| formula | space group | method | heat capacity at constant volume (50 K) [J/(mol K)] | heat capacity at constant volume (100 K) [J/(mol K)] | heat capacity at constant volume (200 K) [J/(mol K)] | heat capacity at constant volume (298 K) [J/(mol K)] | heat capacity at constant volume (600 K) [J/(mol K)] | heat capacity at constant volume (1000 K) [J/(mol K)] | measured |
|---|---|---|---|---|---|---|---|---|---|
| CsRb2PdF5 | P4/mbm, #127 | r2SCAN | 90.0 | 145.8 | 188.1 | 204.3 | 218.7 | 222.3 | - |
| CaPd2P2 | I4/mmm, #139 | r2SCAN | 37.0 | 75.5 | 106.0 | 115.5 | 122.0 | 124.0 | - |
| GdBi2AuO6 | P2/m | r2SCAN | 54 | 107 | 175 | 207 | 237 | 245 | - |
| Ba2SrCaO4 | P2/m, #10 | r2SCAN | 50.4 | 112.0 | 164.8 | 182.4 | 195.2 | 197.6 | - |
| Sr2Mn2OSe2F2 | I4/mmm, #139 | r2SCAN | 64.8 | 135.9 | 190.8 | 207.0 | 219.6 | 223.2 | - |
| AuV2S4 | Imm2 | r2SCAN | 29.4 | 70.7 | 127.4 | 149.8 | 168.0 | 172.2 | - |
| BiSb3Te6 | R3m, #160 | r2SCAN+rVV10 | 151 | 216 | 240 | 245 | 248 | 249 | - |
| NbIrS4 | Pmn21, #31 | r2SCAN+rVV10 | 21.6 | 60.6 | 111.6 | 130.2 | 144.6 | 147.6 | - |
| hexagonal Pr(OH)3 | - | r2SCAN | 14.7 | 44.8 | 89.6 | 113.4 | 138.6 | 148.4 | - |
| ScInO3 | P63/mmc | r2SCAN | 13.0 | 38.0 | 77.5 | 97.5 | 116.5 | 121.5 | - |
| HfBe5 | P6/mmm | r2SCAN | 11.4 | 27.0 | 69.6 | 100.2 | 133.8 | 144.0 | - |
| GdNHBr | P63mc, #186 | r2SCAN+rVV10 | 25.2 | 43.6 | 63.6 | 74.8 | 86.4 | 91.2 | - |
| SrCuScS3 | Cmcm, #63 | r2SCAN | 35.4 | 84.0 | 125.4 | 138.0 | 146.4 | 148.8 | - |
| Sr3YIrO6 | R-3c, #167 | r2SCAN | 42 | 110 | 191 | 229 | 261 | 270 | - |
| nevskite (BiSe) | - | r2SCAN+rVV10 | 28.2 | 42.0 | 47.6 | 48.8 | 49.6 | 49.8 | heat capacity = 55.5 J/(mol K) (298.15 K) |
| Sr2Ca2As2O | I4/mmm, #139 | r2SCAN+rVV10 | 53.2 | 110.6 | 149.8 | 162.4 | 171.5 | 173.6 | - |